formula; space group; method; result
CsIn2Br3; No. 26; r2SCAN+rVV10; "energy above the hull (EAH) 46 meV per atom; atomisation energy per atom 2.90 eV per atom; density 4.61 g/cc"
MnTl2SnPo4; No. 121; r2SCAN+rVV10; "energy above the hull (EAH) 0.0 meV per atom; atomisation energy per atom 2.91 eV per atom; density 8.72 g/cc; DFT+SOC formation energy -0.153 eV per atom"
NaCa3OsO6; No. 167; r2SCAN; "energy above the hull (EAH) 0.0 meV per atom; atomisation energy per atom 5.42 eV per atom; density 5.17 g/cc; DFT+SOC formation energy -2.469 eV per atom"
TlBaSrYCu2O7; No. 6; r2SCAN+U; "energy above the hull (EAH) 0.0 meV per atom; density 6.96 g/cc; DFT+SOC formation energy -2.150 eV per atom"